DFT results

Compound; Symmetry; Case; Method; Remark; Result
MoCaN3; C2/m, no. 12; -; DFT-r2SCAN; -; "electrons per atom (filled shells, Mo 4d) 3.9; band centre from the valence band top (filled shells, Mo 4d) -4.24 eV; electrons per atom (filled shells, N 2p) 4.0; band centre from the valence band top (filled shells, N 2p) -3.48 eV"
Bi2Rh2NbY; Pmn21, no. 31; -; DFT-r2SCAN; without LO-TO splitting; highest zone-center phonon frequency 235 cm-1
Mn3Nb2Zr; P4/mmm, no. 123; -; DFT-r2SCAN; -; "unscreened plasma energy of free electrons 4.58 eV; least unscreened plasma energy over polarisations 2.52 eV; lowest plasmon 18.44 eV; plasmonic quality −ε1/ε2 at 633 nm 0.00; sunlight absorbed by an opaque piece 42 %; daylight through a 10 nm film 27 %"
GaPSe4; C2/c, no. 15; -; r2SCAN+rVV10; -; "elastic constant (C44) 3.9 GPa; elastic constant (C55) 3.4 GPa; elastic constant (C66) 4.1 GPa; elastic constant (C15) 3.7 GPa; elastic constant (C25) -0.4 GPa; elastic constant (C35) -2.1 GPa"
Pd6VMg; P4/mmm, no. 123; -; DFT-r2SCAN; -; "Neel temperature 315 K; mean field temperature 460 K; Curie Weiss temperature -252 K; magnon bandwidth 367 meV; fastest magnon speed 120 km/s"
InRu4Zr5; P4/mmm, no. 123; -; DFT-r2SCAN; -; "wavelength (dip in reflectance) 460 nm; reflectance (dip in reflectance) 49 %"
AlScO3; R-3, no. 148; n-type carriers; HSE06 + spin-orbit coupling; -; "highest power factor over relaxation time (300 K) 31 ×10¹⁰ W/(m K² s); highest power factor over relaxation time (600 K) 50 ×10¹⁰ W/(m K² s); highest power factor over relaxation time (900 K) 60 ×10¹⁰ W/(m K² s)"
R-3m KPrS2(10-14) on F-43m InP(110); -; -; r2SCAN+rVV10 with HSE06 band edges; 4f levels left out; "valence offset (film less substrate) -1.11 eV; conduction offset (film less substrate) 0.58 eV"